We ran r2SCAN+rVV10 on Cu5(BO3)Se [P21/c] and found that its net moment is 0.00 μB/formula unit. When RbLi5As2 [R-3m] is calculated with DFT-r2SCAN, the net moment is 0.00 μB/formula unit. When Pd4Pt3Cu4 [Immm] is calculated with DFT-r2SCAN, the net moment is 0.00 μB/formula unit. When YNi2Pd4 [Cmmm] is calculated with DFT-PBEsol (remark: the magnetic order is undecided), the net moment is 1.58 μB/formula unit. We ran r2SCAN+D4 on H4P2O3 [P1] and found that its net moment is 0.00 μB/formula unit. When Sc3IrO6 [R-3] is calculated with r2SCAN+rVV10, the net moment is 0.00 μB/formula unit. We ran r2SCANh on BS2 [Cm] and found that its net moment is 0.00 μB/formula unit. We ran r2SCAN+rVV10 on RhBi6 [R-3m] and found that its net moment is 0.00 μB/formula unit. When YInF6 [Amm2] is calculated with r2SCAN+rVV10, the net moment is 0.00 μB/formula unit. When L12 Pd3Fe is calculated with DFT-PBE, the net moment is 4.31 μB/formula unit. When CsFeSbI7 [R3m] is calculated with DFT-PBE, the net moment is 0.00 μB/formula unit. When Cu2MnHfF8 [I-4] is calculated with DFT-r2SCAN (remark: another spin order may be lower), the net moment is 5.00 μB/formula unit. We ran r2SCAN+rVV10 on InCl3 [P63/mmc] and found that its net moment is 0.00 μB/formula unit. We ran DFT-r2SCAN on Ta2Mn21C6 [Fmm2] and found that its net moment is 28.16 μB/formula unit. We ran DFT-r2SCAN on Fr2HgF5 [P4/mmm] and found that its net moment is 0.00 μB/formula unit. When L12 CrPt3 is calculated with r2SCAN0 (remark: in its own antiferromagnetic order), the net moment is 0.00 μB/formula unit. When ZrFeSb [P63mc] is calculated with DFT-HSE06 (remark: other calculations of this phase find no net moment), the net moment is 1.88 μB/formula unit. When CaYCu2Sn2 [P3m1] is calculated with DFT-r2SCAN, the net moment is 0.00 μB/formula unit. We ran r2SCAN+U on Sr2CrWO6 double perovskite [I4/m] and found that its net moment is 0.00 μB/formula unit. When Cs4NiFe3O8 [P-4] is calculated with DFT-r2SCAN, the net moment is 2.00 μB/formula unit. We ran DFT-r2SCAN on SrIn12O19 [P63/mmc] and found that its net moment is 0.00 μB/formula unit. We ran rev-vdW-DF2 on BS [P63/mmc] and found that its net moment is 0.00 μB/formula unit. We ran DFT-r2SCAN on Cs6MgSi8 [Pa-3] and found that its net moment is 0.00 μB/formula unit. We ran r2SCAN+rVV10 on CsPt2Te3 [P-3m1] and found that its net moment is 0.00 μB/formula unit. We ran r2SCAN+rVV10 on In3AsSe6 [P-1] and found that its net moment is 0.00 μB/formula unit. When LiZr31Ga16 [Fmm2] is calculated with DFT-r2SCAN (remark: the magnetic order is undecided), the net moment is 0.00 μB/formula unit. When Ba2SrWO6 [Fm-3m] is calculated with DFT-r2SCAN, the net moment is 0.00 μB/formula unit. We ran DFT-r2SCAN on BaThPt2 [Pmmn] and found that its net moment is 0.00 μB/formula unit. When CaCr2O6 [C2/m] is calculated with mBEEF (remark: other calculations of this phase find no net moment), the net moment is 2.00 μB/formula unit. When Y2NiBr [Pnma] is calculated with r2SCAN+rVV10, the net moment is 0.38 μB/formula unit. We ran r2SCAN+U on La14Zn10O31 [Pm] and found that its net moment is 0.00 μB/formula unit. We ran DFT-r2SCAN on MgNi9Ge2 [P4/mmm] and found that its net moment is 2.24 μB/formula unit.